First-principles data

## Ga$_{2}$Al$_{2}$Ni$_{7}$ (P$\bar{6}$m2)
PET-OMat-S (machine-learned potential) results
unit cell volume: 135.9 Å³
number of formula units Z: 1

## bcc Nb
MACE-MPA-0 (machine-learned potential) results
unit cell volume: 36.50 Å³
number of atoms in the cell: 2
volume per atom: 18.25 Å³

## V$_{3}$S (I$\bar{4}$2m)
DFT-r2SCAN results
unit cell volume: 399.7 Å³
number of formula units Z: 8
volume per atom: 12.49 Å³

## Mo$_{2}$BC (Cmcm)
rVV10 results
unit cell volume (16 atoms): 169.9 Å³
volume per atom: 10.62 Å³

## C$_{8}$H$_{7}$Cl$_{4}$N$_{2}$O$_{2}$ (P2$_{1}$/m)
DFT (LDA) results
unit cell volume: 494.8 Å³
number of atoms in the cell: 46

## CaSbO3 (Pm-3m)
DFT-r2SCAN results
unit cell volume: 70.84 Å³
number of formula units Z: 1

## ordered Hf$_{0.2}$Ti$_{0.8}$S$_{2}$ (C2/m)
rVV10 results
unit cell volume: 607.7 Å³
number of atoms in the cell: 30

## Sr6BiAl(BO3)6 (R-3)
DFT-r2SCAN results
unit cell volume (hexagonal axes): 1186 Å³
number of formula units Z: 3
volume per atom: 12.35 Å³

## gamma-Nb$_{5}$Si$_{3}$
DFT-r2SCAN results
unit cell volume (Z = 2): 259.7 Å³

## HgCdSe$_{2}$ (R3m)
DFT-PBEsol results
unit cell volume (hexagonal axes): 343.6 Å³
number of formula units Z: 3
volume per atom: 28.63 Å³

## PdS$_{2}$O$_{8}$ (C2/m)
r2SCAN+rVV10 results
unit cell volume: 280.3 Å³
number of formula units Z: 2
volume per atom: 12.74 Å³

## Al$_{6}$Si$_{5}$ (R$\bar{3}$c)
DFT-PBEsol results
unit cell volume (hexagonal axes): 1257 Å³
number of formula units Z: 6
volume per atom: 19.04 Å³